orthorhombic CoPdB$_{2}$ in Amm2 / MACE-MPA-0 (machine-learned potential) / lowest optical phonon frequency at Γ (imaginary shown as negative): 139.3 cm^-1
orthorhombic AgAu$_{2}$PSe$_{4}$ in I222, P = 1.5 GPa / PET-OMat-S (machine-learned potential) / lowest optical phonon frequency at Γ (imaginary shown as negative): -39.99 cm^-1
orthorhombic BaSr$_{2}$MgTe$_{4}$ in Cmmm / PBEsol / lowest optical phonon frequency at Γ (imaginary shown as negative): 44.58 cm^-1 / average ε$_{∞}$: 6.996 / orientationally averaged refractive index in the long-wavelength limit: 2.645
rhombohedral InGaNAs in R3m, -3% biaxial strain parallel to (0001), zero out-of-plane strain / PBEsol / lowest optical phonon frequency at Γ (imaginary shown as negative): 21.59 cm^-1
orthorhombic Zn$_{3}$S$_{2}$Te in Imm2 / PET-OMAD-S (machine-learned potential) / lowest optical phonon frequency at Γ (imaginary shown as negative): 63.29 cm^-1 / average lattice thermal conductivity at 300 K: 15.02 W m-1 K-1 / average lattice thermal conductivity of the isotopically pure crystal at 300 K: 16.29 W m-1 K-1
tetragonal ordered Cd$_{0.6}$Zn$_{0.4}$Te in I$\bar{4}$m2 / PET-MAD-S 1.6 (machine-learned potential) / lowest optical phonon frequency at Γ (imaginary shown as negative): 30.91 cm^-1
monoclinic AlGaP$_{2}$O$_{8}$ in Cm / PBEsol / lowest optical phonon frequency at Γ (imaginary shown as negative): -192.8 cm^-1 / average ε$_{∞}$: 2.965 / orientationally averaged refractive index in the long-wavelength limit: 1.722
hexagonal Sc$_{3}$GaC in P6$_{3}$/mmc / PBEsol / lowest optical phonon frequency at Γ (imaginary shown as negative): 82.05 cm^-1